Calculated properties

titanium cobalt silicide TiCoSi (Pnma), isolated As solute atom | DFT-r2SCAN (remark: it replaces Si) | heat of solution at saturation: 0.21 eV | change of volume: 1.5 Å³ per solute atom
rubidium palladium hydride Rb3PdH5 (P4/mbm) | DFT-r2SCAN | mean electron effective mass: 1.30 m_e
samarium bismuth tungsten oxide SmBiW2O9 (Pnma) | DFT-r2SCAN | electrons per atom (filled shells, Sm 5d): 1.1 | band centre from the valence band top (filled shells, Sm 5d): -3.37 eV | electrons per atom (filled shells, Bi 6s): 1.8 | band centre from the valence band top (filled shells, Bi 6s): -7.89 eV | electrons per atom (filled shells, Bi 6p): 1.3 | band centre from the valence band top (filled shells, Bi 6p): -2.97 eV
francium calcium aluminum fluoride FrCaAlF6 (Imma) | DFT-r2SCAN | formation energy: -3.8 eV/atom
copper gold aluminum sulfide Cu2AuAlS4 (I-42m) | DFT-r2SCAN | density: 5.23 g/cm³
silver gallium selenide AgGaSe2 (R-3m), lattice parameters set to AgInSe2 values | DFT (LDA) | lowest optical phonon at the zone centre (negative if imaginary): 18.25 cm⁻¹
intermetallic FePd7Cu4 (P-3m1) | DFT-r2SCAN | largest spin moment within a sphere: 3.50 μB
zirconium nickel silicide ZrNiSi3 (Cmmm) | optB86b-vdW (remark: doubtful: it includes the strain energy of another functional's geometry) | formation energy: -0.6 eV/atom
I4/mmm Ba4Sb2O(001) on Cmcm Ta3N5(110) | r2SCAN+rVV10 with HSE06 band edges | valence offset (film less substrate): 1.79 eV | conduction offset (film less substrate): 0.510 eV
Cu2ZnSiTe4 (I-4) | HSEsol | net magnetic moment: 0.0 μB/atom
monoclinic ZrO2, diffusion of interstitial tungsten, doubly positive | DFT-r2SCAN (remark: this method missed its lab check) | migration barrier (along [1 0 1]): 3.08 eV
B2PAs (P3m1) | DFT-PBEsol | lattice constant a: 3.272 Å | lattice constant c: 5.425 Å | density: 4.210 g/cm³ | mean distance to the nearest neighbour: 1.987 Å | shortest distance from B to its first shell of neighbours: 1.965 Å | longest distance from B to its first shell of neighbours: 2.089 Å
Cs3MnBr5 (I4/mcm) | DFT-HSE06 | calculated band gap: 5.0 eV
ordered PbS0.25Se0.25Te0.5 (Imma), under +1.5% shear between [010] and [001] | DFT-r2SCAN | hole mass (harmonic mean over directions): 0.132 m_e | energy relative to the unstrained cell: 0.375 meV/atom | shear stress: 0.256 GPa
Sc5NCl8 (C2/m) | DFT-r2SCAN | elastic constant (C44): 26.8 GPa | elastic constant (C55): 34.9 GPa | elastic constant (C66): 25.2 GPa | elastic constant (C15): -2.3 GPa | elastic constant (C25): -1.2 GPa | elastic constant (C35): -9.0 GPa
barium palladium antimonide Ba3Pd2Sb3 (Cmcm) | r2SCAN+rVV10 | colour CIELAB (L*): 70 | colour CIELAB (a*): -2 | colour CIELAB (b*): 5 | colour CIELAB (C*): 6
potassium magnesium uranium sulfide K3Mg2US6 (C2/m) | DFT-r2SCAN | distance to the next valence band of its spin: 0.53 eV | distance to the valence top of the other spin: 0.58 eV
MgLu2O4 (Imma) | PET-OMAD-S (machine-learned potential) | lowest optical phonon at the zone centre (negative if imaginary): -38.37 cm⁻¹
NbOBr3 (P-42_1m) | r2SCAN and r2SCAN+rVV10 (remark: signs depend on the cell's orientation) | Pockels coefficient (r63): -0.72 pm/V | Pockels coefficient (r41): -0.48 pm/V
LaGaO3/SrGeO3 heterojunction on a (001) SrGeO3 substrate | a dielectric-dependent hybrid + spin-orbit coupling | hole barrier from the first layer into the second: 0.157 eV | calculated first layer's gap: 5.434 eV | calculated second layer's gap: 2.571 eV
HfAgGa (P-6m2) | DFT-HSE06 | elastic Debye temperature: 314.7 K
Na2HoYSe4 (P2/m) | r2SCAN+rVV10 shifted to the HSE06 gap (remark: 4f levels left out) | calculated onset above band gap: 0.97 eV | onset of direct absorption at 10 per μm: 3.68 eV | direct absorption at 589 nm: 0.00 per μm | efficiency of an ideal solar cell 0.5 μm thick by direct absorption: 0.6 %
copper zinc titanium sulfide Cu2ZnTiS4 (Pmn2_1) | DFT-r2SCAN | hole mass (harmonic mean over directions): 0.937 m_e
europium vanadium oxide EuVO4 (I4_1/amd) | PBE0 | calculated least direct gap: 4.25 eV